Simulation summary

| Formula | Space group | experimental value | Method | Result |
|---|---|---|---|---|
| petalite (LiAlSi4O10) | - | LiAlSi4O10 (petalite): heat capacity = 245.3 J/(mol K) (298 K) | r²SCAN | isochoric heat capacity (50 K) 35 J/(mol K); isochoric heat capacity (100 K) 86 J/(mol K); isochoric heat capacity (200 K) 181 J/(mol K); isochoric heat capacity (298 K) 243 J/(mol K); isochoric heat capacity (600 K) 336 J/(mol K); isochoric heat capacity (1000 K) 373 J/(mol K) |
| tetragonal Hf4TiC5 | I4/m, tetragonal | - | PBEsol+DMFT | electronic heat capacity coefficient γ 3.23 mJ/(mol K²) |
| monoclinic CaCuGe3 | P2/m, monoclinic | - | r²SCAN | energy above hull 61 meV/atom; cohesive energy 3.84 eV/atom; states at Fermi level 0.27 per eV per atom; unenhanced Sommerfeld coefficient 3.15 mJ/(mol K²); density 5.55 g/cm³ |
| orthorhombic LaNiGe3 | Cmmm, orthorhombic | - | r2SCAN, harmonic, at constant volume | harmonic heat capacity at 298 K by r2SCAN 118.5 J/(mol K) |
| trigonal CaY3Mg8 | P3m1, trigonal | - | r²SCAN | energy above hull 7 meV/atom; cohesive energy 2.45 eV/atom; states at Fermi level 0.76 per eV per atom; unenhanced Sommerfeld coefficient 21.6 mJ/(mol K²); density 2.61 g/cm³ |
| monoclinic strontium triarsenide (SrAs3) | C2/m, monoclinic | - | r2SCAN+rVV10 | isochoric heat capacity (50 K) 37.2 J/(mol K); isochoric heat capacity (100 K) 70.0 J/(mol K); isochoric heat capacity (200 K) 90.0 J/(mol K); isochoric heat capacity (298 K) 95.2 J/(mol K); isochoric heat capacity (600 K) 98.8 J/(mol K); isochoric heat capacity (1000 K) 99.2 J/(mol K) |
| B19 MoRh | - | - | r²SCAN | vibrational entropy (50 K) 3.2 J/(mol K); vibrational entropy (100 K) 17.0 J/(mol K); vibrational entropy (200 K) 43.2 J/(mol K); vibrational entropy (298 K) 61.4 J/(mol K); vibrational entropy (600 K) 95.0 J/(mol K); vibrational entropy (1000 K) 120.4 J/(mol K) |
| orthorhombic AuSe3 | Pnma, orthorhombic | - | r2SCAN+rVV10 | energy above hull 127 meV/atom; cohesive energy 2.90 eV/atom; states at Fermi level 0.43 per eV per atom; unenhanced Sommerfeld coefficient 4.00 mJ/(mol K²); density 6.68 g/cm³; formation energy with spin-orbit coupling 0.085 eV/atom |
| hexagonal ScTiAl | P63/mmc, hexagonal | - | r²SCAN | energy above hull 61 meV/atom; cohesive energy 4.40 eV/atom; states at Fermi level 0.44 per eV per atom; unenhanced Sommerfeld coefficient 3.09 mJ/(mol K²); density 3.50 g/cm³ |
| tetragonal La2Ir4SnSi3 | P-4m2, tetragonal | - | r²SCAN | energy above hull 58 meV/atom; cohesive energy 6.33 eV/atom; states at Fermi level 0.42 per eV per atom; unenhanced Sommerfeld coefficient 9.9 mJ/(mol K²); density 11.19 g/cm³; formation energy with spin-orbit coupling -0.959 eV/atom |
| NbCoAl | Amm2 | - | r²SCAN | energy above hull 112 meV/atom; cohesive energy 5.25 eV/atom; states at Fermi level 0.78 per eV per atom; unenhanced Sommerfeld coefficient 5.52 mJ/(mol K²); density 7.05 g/cm³ |
| rhombohedral ScYO3 | R-3, rhombohedral | - | GGA-PBEsol | lowest optical phonon at the zone centre (negative if imaginary) 166.4 cm⁻¹; mean linear thermal expansion coefficient at 300 K 6.202 10⁻⁶/K; mean Grüneisen parameter at 300 K 1.161; heat capacity at constant pressure at 300 K 100.00 J/(mol K); entropy at 298.15 K 94.45 J/(mol K) |